Simulation summary

DFT-r2SCAN run on Ca3Ag3SiP2 (P-62m) finished: ΔHf = -0.7 eV atom⁻¹
r2SCAN+rVV10 run on alphaII-vanadyl phosphate, v(O)[0] defect, Wyckoff position 2c at (0.25, 0.25, 0.67), O-rich limit finished: ΔEf = 3.6 eV
DFT-r2SCAN run on BiZr2 (C2/m, no. 12) finished: Drude plasma frequency = 2.49 eV, RMS Fermi velocity = 3.58 ×10⁵ m/s, ρ0 × λ = 31.3 ×10⁻¹⁶ Ω m², ħω_p,min = 2.08 eV, ωp,max = 2.72 eV, ρλ along the most favorable axis = 26.7 ×10⁻¹⁶ Ω m²
r2SCAN+rVV10 run on Na3LiU2Se6 (C2/m) finished: magnetization M = 0.3 μB per atom
DFT-r2SCAN run on NiIr2Se4 (C2/m), -0.8% uniaxial strain along [001] finished: density of electronic states g(E) within roughly 0.2 eV on either side of the Fermi level = 0.703 states/eV per atom
QSGW with the vertex run on K2NiF4-type ZrBa2S4, lattice parameters and atomic positions from r2SCAN+rVV10 finished: computed band gap Eg = 1.8 eV
DFT-r2SCAN run on Au4Ag2Mg2Ba3 (P-3m1, no. 164) finished: unscreened Drude plasma energy = 3.62 eV, lowest principal unscreened plasma frequency = 2.73 eV, energy of the lowest plasmon mode = 7.50 eV, plasmonic quality factor −ε1/ε2 at 633 nm = 0.47, percentage of solar radiation absorbed by an opaque slab = 39 %, luminous transmittance of a 10 nm thick film = 32 %
r2SCAN+U run on Pt4Cu3YO12 (Im-3, no. 204) finished: occupation n_2p per O atom = 5.0, occupied O 2p band centre relative to EF = -5.26 eV
DFT-r2SCAN run on Y2Ba3O5Cl2 (I4/mmm, no. 139) finished: occupation n_5p per Ba atom = 5.9, band center ε_5p − E_VBM of occupied Ba states = -11.21 eV, occupation n_4d per Y atom = 1.4, band center ε_4d − E_VBM of occupied Y states = -1.81 eV, occupation n_2p per O atom = 5.1, band center ε_2p − E_VBM of occupied O states = -1.15 eV
DFT-PBEsol run on ScTlF6 (R-3, no. 148) (remark: doubtful: two programs disagree under PBEsol) finished: lowest zone-center optical phonon frequency (negative if imaginary) = 79.23 cm-1
DFT-r2SCAN run on MoRbCsO4 (P21/m, no. 11) finished: electron density-of-states effective mass = 9.1 m_e, effective DOS Nc (T = 300 K) = 6.9e+20 per cm³, energy of the next conduction band above the lowest one = 0.00 eV, hole effective mass mp* = 8.6 m_e, density-of-states mass md* for holes = 8.8 m_e, Nv at 300 K = 6.5e+20 per cm³
HSE06 + spin-orbit coupling run on indium(III) telluride (In2Te3) (Imm2, no. 44), electrons finished: S (600 K, doping 1e+18 cm⁻³) = -356 uV/K, S (600 K, doping 1e+19 cm⁻³) = -202 uV/K, S (600 K, doping 1e+20 cm⁻³) = -155 uV/K
r2SCAN+U run on Pu3ZnK2O12 (P-1, no. 2) finished: average Bader volume per K atom = 23.1 Å^3, average Bader volume per Zn atom = 8.5 Å^3, average Bader volume per Pu atom = 13.5 Å^3, average Bader volume per O atom = 16.2 Å^3
DFT-r2SCAN run on PtRhRuZr (Pmmm, no. 47) finished: zirconium 4d density of states at the Fermi energy per eV per zirconium atom = 0.48, ruthenium 4d density of states at the Fermi energy per eV per ruthenium atom = 1.43, rhodium 4d density of states at the Fermi energy per eV per rhodium atom = 0.64, platinum 5d density of states at the Fermi energy per eV per platinum atom = 0.32
DFT-HSE06 run on Nb2ZrZnO8 (P2, no. 3) finished: computed band gap Eg = 4.5 eV
PET-MAD-S 1.6 (machine-learned potential) run on MoVB4 (P6/mmm) finished: ΔHf = -0.5 eV atom⁻¹
r2SCAN+U+rVV10 run on MoNa3Br7 (Cm, no. 8) finished: magnetization M = 0.0 μB per atom
r2SCAN+rVV10 run on GaInCs2F6 (110) (Fm-3m, no. 225) finished: surface energy = 0.3 J/m²
r2SCAN+rVV10 run on chalcopyrite AGSe finished: rms vibrational amplitude of silver along a single axis at T = 298 K = 0.192 Å, rms vibrational amplitude of gallium along a single axis at T = 298 K = 0.120 Å, rms vibrational amplitude of selenium along a single axis at T = 298 K = 0.132 Å
DFT-r2SCAN run on Ca2Gd2O5 (Pbam) finished: magnetization M = 0.0 μB per atom
DFT-r2SCAN run on InPd3Sr3 (Cmcm, no. 63) finished: reflectivity (450 nm) = 40 %, reflectivity (550 nm) = 49 %, reflectivity (633 nm) = 55 %, reflectivity (650 nm) = 56 %
DFT-r2SCAN run on Ga2La3Sr (Pmc21, no. 26) finished: DOS(EF) = 0.59 per eV per atom
DFT-r2SCAN run on β-zinc orthophosphate finished: occupation n_3d per Zn atom = 9.9, band center ε_3d − E_VBM of occupied Zn states = -4.07 eV, occupation n_3p per P atom = 1.0, band center ε_3p − E_VBM of occupied P states = -5.24 eV, occupation n_2p per O atom = 5.2, band center ε_2p − E_VBM of occupied O states = -3.10 eV
DFT-PBEsol run on WTa2Si3C6 (P3m1, no. 156) finished: ΔHf = 0.1 eV atom⁻¹